DFT results

r2SCAN gives In3Ga3Sb2AsP3 (Cm) a volume of the conventional unit cell of 625.0 Å³ and a number of formula units Z of 2.
r2SCAN predicts that orthorhombic Ba2SrCl6 (#71) has a unit cell volume of 566.4 Å³ and a number of formula units Z of 2.
HSE06 predicts that tetragonal LaTaGe (#129) has a cell volume V of 140.7 Å³ and a number of formula units Z of 2.
GFN1-xTB (tight binding) gives orthorhombic Al4PAs2Sb (#25) a volume of the unit cell of 178.1 Å³ and a number of formula units Z of 1.
PBE gives HoPdSb (P63mc) a volume of the unit cell (Z = 2) of 135.0 Å³ and a volume per atom of 22.50 Å³.
r2SCAN+D3(BJ) predicts that rhombohedral Mo3WSe8 (#160) has a volume of the conventional unit cell (hexagonal axes) of 737.0 Å³ and a number of formula units Z of 3.
r2SCAN predicts that monoclinic Ga4B2N4AsP (#8) has a unit cell volume (Z = 2) of 285.1 Å³ and a volume per atom of 11.88 Å³.
r2SCAN+rVV10 gives Tl2ReI2Br4 (C2/m) a volume of the unit cell of 578.5 Å³ and a number of formula units Z of 2.
vdW-DF-C09 predicts that tetragonal Au2HgSnSe4 (#121) has a unit-cell volume of 445.0 Å³ and a number of formula units Z of 2.
PBE gives monoclinic KRb3F2Cl2 (#6) a conventional cell volume of 258.0 Å³, a number of formula units Z of 1 and a volume per atom of 32.25 Å³.
r2SCAN+rVV10 predicts that hexagonal WMoTe4 (#187) has a volume of the conventional unit cell (6 atoms) of 154.1 Å³ and a volume per atom of 25.68 Å³.
r2SCAN-L gives C15 HfMo2 a volume of the conventional unit cell (Z = 8) of 432.5 Å³ and a volume per atom of 18.02 Å³.
HSE06+D3(BJ) gives rhombohedral HfTe2 (#166) a cell volume V (hexagonal axes, 18 atoms) of 515.1 Å³.
r2SCAN+rVV10 gives trigonal Ga2HfS4 (#156) a cell volume V (Z = 1) of 155.0 Å³.
PBEsol predicts that trigonal CaZnO2 (#156) has a unit-cell volume (Z = 1) of 57.55 Å³ and a volume per atom of 14.39 Å³.
PBEsol gives cubic Ti2MoPd (#225) a unit cell volume (Z = 4) of 240.0 Å³.
SevenNet-l3i5 (machine-learned potential) gives trigonal HfZr2Ru9C3 (#164) a unit cell volume (15 atoms) of 206.4 Å³.
SevenNet-l3i5 (machine-learned potential) predicts that tetragonal CoPt3Ni4 (#123) has a unit cell volume of 101.9 Å³, a number of atoms in the cell of 8 and a volume per atom of 12.74 Å³.
PBE gives rhombohedral SnTi5N8 (#166) a unit cell volume (hexagonal axes) of 482.1 Å³ and a number of formula units Z of 3.
LDA gives rock salt TaC (#225) a unit cell volume (Z = 4) of 85.98 Å³.
HSE06 predicts that Ca6RhCu3Zn2As6 (P-62m) has a unit cell volume of 372.4 Å³, a number of formula units Z of 1 and a volume per atom of 20.69 Å³.
WC predicts that cubic ZrAs (#216) has a unit cell volume (Z = 4) of 215.8 Å³.
PET-OMAD-S (machine-learned potential) predicts that LaOs2Zn2C (P4/mmm) has a unit cell volume of 93.40 Å³, a number of atoms in the cell of 6 and a volume per atom of 15.57 Å³.
r2SCAN+rVV10 predicts that triclinic GaSe2 (#1) has a unit cell volume (6 atoms) of 148.9 Å³.
SOGGA11 gives monoclinic Ca2RhNiZn (#8) a volume of the unit cell (10 atoms) of 215.1 Å³ and a volume per atom of 21.51 Å³.
HISS gives Ag4Sn2S2Te3Se (P1) a volume of the conventional unit cell (12 atoms) of 350.6 Å³.
PBE predicts that tetragonal YPt2Si2 (#129) has a cell volume (10 atoms) of 174.7 Å³.
HISS+SOC predicts that tetragonal YScGe (#129) has a unit-cell volume (Z = 2) of 138.6 Å³.
r2SCAN gives tetragonal ScRh2In (#139) a unit-cell volume (16 atoms) of 261.6 Å³ and a volume per atom of 16.35 Å³.
r2SCAN predicts that triclinic Ba32Ga12O (#1) has a unit cell volume (Z = 1) of 1931 Å³.
PET-OMat-S (machine-learned potential) predicts that cubic PdGaSn (#216) has a cell volume (12 atoms) of 249.5 Å³ and a volume per atom of 20.79 Å³.
r2SCAN predicts that BeZn2CdSeTe3 (Pm) has a unit cell volume of 216.6 Å³ and a number of formula units Z of 1.